First-principles data

* Mn2AlZn [P4/mmm, tetragonal]: SevenNet-0 (machine-learned potential) (remark: without LO-TO splitting) ω_max(Γ) 291 cm⁻¹
* HfPdCu [P4/nmm, tetragonal]: PET-OMat-S (machine-learned potential) (remark: without LO-TO splitting) ω_max(Γ) 196 cm⁻¹
* Pd2Pt2Al [C2/m, monoclinic], on the lattice of Ni2Pt2Al: DFT (PBEsol) (remark: without LO-TO splitting) ω_max(Γ) 333 cm⁻¹
* Au6Ag [P4/mmm, tetragonal]: HSE06 hybrid DFT (remark: without LO-TO splitting) ω_max(Γ) 152 cm⁻¹